Simulation summary

Calculations on MgAl2Se3S (space group Cm, #8) with TM yield a formation energy of -1.01 eV/atom.
Calculations on SmMoO4F (space group P21/c, #14) with HSE06 yield a formation energy of -2.89 eV/atom.
Calculations on LaAuZn2Si (space group Imm2, #44) with r²SCAN+SOC (remark: doubtful: it includes the strain energy of another functional's geometry) yield a formation energy of -0.61 eV/atom.
Calculations on V4CoC4 (space group I4/mmm, #139) with r²SCAN yield a formation energy of -0.47 eV/atom.